Simulation summary

crystal  space group  method  energy width ΔE of the transparent range above the lowest plasmon resonance [eV]  spectral width of the hyperbolic region [eV]  C* value in CIELAB colour space  L*  CIE a*  CIELAB b*
PtAu2Al6  I4/mmm  DFT (r2SCAN)  0.00  0.00  64  88  -4  64